{"formula": "rock-salt BaSe", "sg": "Fm-3m", "xc": "LDA", "directionally averaged linear coefficient of thermal expansion (CTE) at 300 K [ppm/°C]": 12.63, "thermodynamic Grüneisen parameter γth at 300 K": 1.417, "heat capacity at constant pressure (300 K) [J/(mol K)]": 49.66, "S_298.15 [J/(mol K)]": 89.44, "experiment": "standard entropy 89.6 J/(mol K) (298 K)"}
{"formula": "Ca4LaN3", "sg": "R-3m", "xc": "PBEsol, harmonic", "upper bound over lower bound of the lowest phononic bandgap from DFT-PBEsol (taken as 1 without a gap)": 1, "E_ZPE from PBEsol phonons [meV atom⁻¹]": 41.6, "harmonic lattice entropy at 298 K from PBEsol phonons [J/(mol K)]": 218.4}